Crystal, Space group, Method, Result
IrSbS, "Pca2_1, No. 29", r2SCAN, field gradient Vzz (Sb) 43.1 ×10²¹ V/m²; field gradient's asymmetry (Sb) 0.06; quadrupole coupling size (Sb) 565 MHz; highest NQR line (Sb) 169 MHz; field gradient Vzz (S) 2.34 ×10²¹ V/m²; field gradient's asymmetry (S) 0.43
ordered LaCuSn0.5Ge0.5, "P-6m2, No. 187", r2SCAN, field gradient Vzz (Ge) -4.20 ×10²¹ V/m²; field gradient's asymmetry (Ge) 0.00; quadrupole coupling size (Ge) 19.9 MHz; highest NQR line (Ge) 3.32 MHz
KEuPS4, "Pnma, No. 62", r2SCAN+rVV10, field gradient Vzz (K) 1.72 ×10²¹ V/m²; field gradient's asymmetry (K) 0.27; quadrupole coupling size (K) 2.50 MHz; highest NQR line (K) 1.27 MHz; field gradient Vzz (Eu) -8.49 ×10²¹ V/m²; field gradient's asymmetry (Eu) 0.44
Ta2VIr, P42/mmc, r2SCAN, field gradient Vzz (Ta) 17.5 ×10²¹ V/m²; field gradient's asymmetry (Ta) 0.72; quadrupole coupling size (Ta) 1341 MHz; highest NQR line (Ta) 272 MHz; field gradient Vzz (V) -1.26 ×10²¹ V/m²; field gradient's asymmetry (V) 0.00
cobalt ruthenium sulfide CoRuS4, "P2_1/c, No. 14", r2SCAN, field gradient Vzz (Co) 5.23 ×10²¹ V/m²; field gradient's asymmetry (Co) 0.85; quadrupole coupling size (Co) 53.1 MHz; highest NQR line (Co) 10.5 MHz; field gradient Vzz (Ru) 3.32 ×10²¹ V/m²; field gradient's asymmetry (Ru) 0.87
LiPt2Al, I4/mmm, r2SCAN, field gradient Vzz (Li) -0.03 ×10²¹ V/m²; field gradient Vzz (Al) -0.59 ×10²¹ V/m²; field gradient's asymmetry (Al) 0.00; quadrupole coupling size (Al) 2.09 MHz; highest NQR line (Al) 0.626 MHz
vanadium ruthenium nitride V2RuN, "R3m, No. 160", r2SCAN, field gradient Vzz (Ru) -5.40 ×10²¹ V/m²; field gradient's asymmetry (Ru) 0.00; quadrupole coupling size (Ru) 60.0 MHz; highest NQR line (Ru) 18.0 MHz; field gradient Vzz (N) 0.46 ×10²¹ V/m²; field gradient's asymmetry (N) 0.00
erbium aluminum germanide ErAl2Ge2, "P-3m1, No. 164", r2SCAN, field gradient Vzz (Al) -0.31 ×10²¹ V/m²; field gradient's asymmetry (Al) 0.00; quadrupole coupling size (Al) 1.12 MHz; highest NQR line (Al) 0.335 MHz; field gradient Vzz (Ge) -1.81 ×10²¹ V/m²; field gradient's asymmetry (Ge) 0.00
LiNd2HO3, Immm, r2SCAN, field gradient Vzz (Li) -0.32 ×10²¹ V/m²; field gradient's asymmetry (Li) 0.30; quadrupole coupling size (Li) 0.310 MHz; highest NQR line (Li) 0.157 MHz; field gradient Vzz (H) 0.24 ×10²¹ V/m²; field gradient's asymmetry (H) 0.17
RbKAsH, Cm, r2SCAN+rVV10, field gradient Vzz (Rb) 1.12 ×10²¹ V/m²; field gradient's asymmetry (Rb) 0.46; quadrupole coupling size (Rb) 3.61 MHz; highest NQR line (Rb) 1.87 MHz; field gradient Vzz (K) 1.38 ×10²¹ V/m²; field gradient's asymmetry (K) 0.19
intermetallic CaYPdGa, "Amm2, No. 38", r2SCAN, field gradient Vzz (Pd) 11.5 ×10²¹ V/m²; field gradient's asymmetry (Pd) 0.63; quadrupole coupling size (Pd) 184 MHz; highest NQR line (Pd) 51.7 MHz; field gradient Vzz (Ga) 6.89 ×10²¹ V/m²; field gradient's asymmetry (Ga) 0.69
yttrium iridium silicide Y3Ir2Si, "Pnma, No. 62", r2SCAN, field gradient Vzz (Si) 2.73 ×10²¹ V/m²
intermetallic LaNiZn, "C2/m, No. 12", r2SCAN, field gradient Vzz (La) -5.37 ×10²¹ V/m²; field gradient's asymmetry (La) 0.19; quadrupole coupling size (La) 26.7 MHz; highest NQR line (La) 5.71 MHz; field gradient Vzz (Ni) 9.15 ×10²¹ V/m²; field gradient's asymmetry (Ni) 0.35
praseodymium iridium boride PrIr4B4, "P4_2/n, No. 86", r2SCAN, field gradient Vzz (B) 1.32 ×10²¹ V/m²; field gradient's asymmetry (B) 0.71; quadrupole coupling size (B) 1.30 MHz; highest NQR line (B) 0.701 MHz
Fr6H5F, "C2/m, No. 12", r2SCAN+rVV10, field gradient Vzz (F) 0.048 ×10²¹ V/m²; field gradient's asymmetry (F) 0.38
intermetallic HoNiSn, "P-62m, No. 189", r2SCAN, field gradient Vzz (Sn) 8.61 ×10²¹ V/m²; field gradient's asymmetry (Sn) 0.48
Y4Fe4Ga, C2/m, r2SCAN, field gradient Vzz (Ga) 7.92 ×10²¹ V/m²; field gradient's asymmetry (Ga) 0.16; quadrupole coupling size (Ga) 32.8 MHz; highest NQR line (Ga) 16.5 MHz
yttrium indium telluride Y2InTe4, "Fd-3m, No. 227", r2SCAN+rVV10, field gradient Vzz (Y) -0.73 ×10²¹ V/m²; field gradient's asymmetry (Y) 0.00; field gradient Vzz (In) 0.00 ×10²¹ V/m²; field gradient Vzz (Te) 24.5 ×10²¹ V/m²; field gradient's asymmetry (Te) 0.00
barium indium arsenide BaIn2As, "P4mm, No. 99", r2SCAN+rVV10, field gradient Vzz (Ba) 1.80 ×10²¹ V/m²; field gradient's asymmetry (Ba) 0.00; quadrupole coupling size (Ba) 10.3 MHz; highest NQR line (Ba) 5.15 MHz; field gradient Vzz (In) 5.52 ×10²¹ V/m²; field gradient's asymmetry (In) 0.47
scandium manganese iron carbide ScMnFeC2, "I-4m2, No. 119", r2SCAN, field gradient Vzz (Sc) -2.34 ×10²¹ V/m²; field gradient's asymmetry (Sc) 0.00; quadrupole coupling size (Sc) 12.4 MHz; highest NQR line (Sc) 2.66 MHz; field gradient Vzz (Mn) 2.57 ×10²¹ V/m²; field gradient's asymmetry (Mn) 0.00
intermetallic RhIrPt6, "C2/m, No. 12", r2SCAN, field gradient Vzz (Rh) -0.62 ×10²¹ V/m²
silver bismuth tin selenide AgBiSnSe4, "Imma, No. 74", r2SCAN+rVV10, field gradient Vzz (Ag) 3.17 ×10²¹ V/m²; field gradient's asymmetry (Ag) 0.45; field gradient Vzz (Bi) 3.74 ×10²¹ V/m²; field gradient's asymmetry (Bi) 0.86; quadrupole coupling size (Bi) 38.1 MHz; highest NQR line (Bi) 5.96 MHz
intermetallic Sr2Ag2Au4Al, "I4/mmm, No. 139", r2SCAN, field gradient Vzz (Al) 0.72 ×10²¹ V/m²; field gradient's asymmetry (Al) 0.00; quadrupole coupling size (Al) 2.54 MHz; highest NQR line (Al) 0.761 MHz
K3PaSi2O8, "P-3m1, No. 164", r2SCAN, field gradient Vzz (Pa) -7.51 ×10²¹ V/m²; field gradient's asymmetry (Pa) 0.00; field gradient Vzz (Si) -3.93 ×10²¹ V/m²; field gradient's asymmetry (Si) 0.00
lanthanum iridium palladium silicide La2IrPdSi4, "Amm2, No. 38", r2SCAN, field gradient Vzz (Pd) -3.12 ×10²¹ V/m²; field gradient's asymmetry (Pd) 0.93; quadrupole coupling size (Pd) 49.8 MHz; highest NQR line (Pd) 13.3 MHz
scandium cobalt silicide ScCoSi2, "Immm, No. 71", r2SCAN, field gradient Vzz (Co) 2.69 ×10²¹ V/m²; field gradient's asymmetry (Co) 0.93; quadrupole coupling size (Co) 27.3 MHz; highest NQR line (Co) 5.31 MHz
Gd2NF3, Ibam, r2SCAN, field gradient Vzz (Gd) -19.2 ×10²¹ V/m²; field gradient's asymmetry (Gd) 0.16; quadrupole coupling size (Gd) 590 MHz; highest NQR line (Gd) 296 MHz; field gradient Vzz (N) -1.57 ×10²¹ V/m²; field gradient's asymmetry (N) 0.78
Ti2AlN, R3m, r2SCAN, field gradient Vzz (Al) -3.88 ×10²¹ V/m²; field gradient's asymmetry (Al) 0.00; quadrupole coupling size (Al) 13.7 MHz; highest NQR line (Al) 4.12 MHz; field gradient Vzz (N) 0.35 ×10²¹ V/m²; field gradient's asymmetry (N) 0.00
Fe2RhPt, Pmmm, r2SCAN, field gradient Vzz (Fe) -0.81 ×10²¹ V/m²; field gradient's asymmetry (Fe) 0.13; field gradient Vzz (Rh) 2.11 ×10²¹ V/m²; field gradient's asymmetry (Rh) 0.62
Sr2CmRuO6, "P2_1/c, No. 14", r2SCAN, field gradient Vzz (Sr) -4.59 ×10²¹ V/m²; field gradient's asymmetry (Sr) 0.33; quadrupole coupling size (Sr) 33.9 MHz; highest NQR line (Sr) 5.59 MHz; field gradient Vzz (Ru) 0.65 ×10²¹ V/m²; field gradient's asymmetry (Ru) 0.42
BaZn3ScGaO7, "P6_3mc, No. 186", r2SCAN, field gradient Vzz (Ga) 1.93 ×10²¹ V/m²; field gradient's asymmetry (Ga) 0.00; quadrupole coupling size (Ga) 7.99 MHz; highest NQR line (Ga) 4.00 MHz
CdInPuBr6, P-31c, r2SCAN+U, field gradient Vzz (Cd) 0.26 ×10²¹ V/m²; field gradient's asymmetry (Cd) 0.90; field gradient Vzz (In) -0.60 ×10²¹ V/m²; field gradient's asymmetry (In) 0.61; quadrupole coupling size (In) 11.1 MHz; highest NQR line (In) 1.80 MHz